DFT results

* trigonal AsCa₄Cl₅ (P3̄m1), gap: HSE06, wavelength: 589, thickness: 500: r2SCAN with spin-orbit coupling, by independent particles and with the shift to HSE06's gap, where absorption reaches 1 per μm photon energy at which absorption reaches 1 per μm with spin-orbit coupling 3.03 eV